We ran PET-OMat-S (machine-learned potential) on RuNi2Pt2Pd (I-4m2) and found that its cell volume V is 329.2 Å³, its number of atoms in the cell is 24 and its volume per atom is 13.71 Å³.
When TaPt₄ (I4/m) is calculated with HSEsol+SOC, the unit cell volume (Z = 2) is 151.1 Å³.